Computed values

[DFT (r2SCAN)] cubic lithium protactinium oxide (LiPa3O8) (#221): magnetic moment per formula unit = 0.00 μB
[DFT (r2SCAN)] hexagonal tungsten beryllium silicide (W2Be3Si) (#194): magnetic moment per formula unit = 0.00 μB
[r2SCAN+rVV10] tetragonal sodium lithium barium oxide (NaLiBa4O2) (#97): magnetic moment per formula unit = 0.00 μB
[MS2] Zr4Co5Ag3Sn4 (P-43m) (remark: doubtful; another spin order may be lower): magnetic moment per formula unit = 6.12 μB
[DFT (PBEsol)] cubic HfCo4Zn intermetallic (#216) (remark: doubtful): magnetic moment per formula unit = 2.77 μB
[DFT (r2SCAN)] Li3RhH6 (P21/c): magnetic moment per formula unit = 0.00 μB
[r2SCAN+rVV10] monoclinic lead yttrium telluride (PbY2Te4) (#12): magnetic moment per formula unit = 0.00 μB
[DFT (r2SCAN)] orthorhombic platinum hafnium iridium oxide (PtHfIrO6) (#31) (remark: the magnetic order is undecided): magnetic moment per formula unit = 0.26 μB
[DFT (PBEsol)] monoclinic hafnium niobium nitride (Hf5NbN6) (#12): magnetic moment per formula unit = 0.00 μB
[r2SCAN+rVV10] tetragonal bismuth iridium oxide (BiIr2O7) (#91) (remark: the magnetic order is undecided): magnetic moment per formula unit = 0.5 μB
[DFT (r2SCAN)] hexagonal Nb6MnAl2 intermetallic (#189): magnetic moment per formula unit = 0.51 μB
[DFT (r2SCAN)] monoclinic Y4Co2Ga5 intermetallic (#10): magnetic moment per formula unit = 0.00 μB
[DFT (PBEsol)] CoNi5Al (I4mm) (remark: another spin order may be lower): magnetic moment per formula unit = 3.71 μB
[DFT (PBE)] cubic Pt3Cu9Al4 intermetallic (#215): magnetic moment per formula unit = 0.00 μB
[DFT (PBEsol)] hexagonal Fe3SSe2 (#194) (remark: doubtful): magnetic moment per formula unit = 0.30 μB
[r2SCAN+rVV10] tetragonal Li4MnO4F (#82): magnetic moment per formula unit = 2.0 μB
[HSE06+D3] ScMgAsSe (P4/mmm): magnetic moment per formula unit = 0.00 μB
[DFT (r2SCAN)] tetragonal magnesium manganese germanide (MgMnGe) (#129): magnetic moment per formula unit = 0.00 μB
[r2SCAN+rVV10] hexagonal barium lead chloride (BaPb2Cl6) (#189): magnetic moment per formula unit = 0.00 μB
[DFT (PBE)] monoclinic Eu2VI4Br2 (#12): magnetic moment per formula unit = 17.00 μB
[DFT (PBEsol)] orthorhombic CsAg2TaTe3Se (#40): magnetic moment per formula unit = 0.00 μB
[DFT (r2SCAN)] cubic europium manganese hydride (Eu2MnH6) (#225): magnetic moment per formula unit = 0.00 μB
[DFT (PBE)] hexagonal rubidium thallium chromium selenide (Rb3Tl3Cr2Se6) (#189): magnetic moment per formula unit = 0.00 μB
[DFT (r2SCAN)] trigonal TiCr3Al2 intermetallic (#164): magnetic moment per formula unit = 0.95 μB
[DFT (r2SCAN)] orthorhombic-I ZrO2 (#61): magnetic moment per formula unit = 0.00 μB
[DFT (PBE)] Co3CuTe4 (P2/m) (remark: another spin order may be lower): magnetic moment per formula unit = 1.27 μB
[DFT (r2SCAN)] cubic ruthenium silicide (RuSi64) (#215): magnetic moment per formula unit = 0.00 μB
[optB88-vdW] hexagonal vanadium tungsten molybdenum sulfide (VWMo2S8) (#187) (remark: another spin order may be lower): magnetic moment per formula unit = 0.69 μB
[r2SCAN+rVV10] Mg2Ga2Te2S3 (P-3m1): magnetic moment per formula unit = 0.00 μB
[optB86b-vdW] rhombohedral TlSbO3 (#148): magnetic moment per formula unit = 0.00 μB
[r2SCAN+rVV10] monoclinic Cs2As6Te (#8): magnetic moment per formula unit = 0.00 μB
[DFT (r2SCAN)] cubic rubidium silver iridium fluoride (Rb2AgIrF6) (#225): magnetic moment per formula unit = 0.00 μB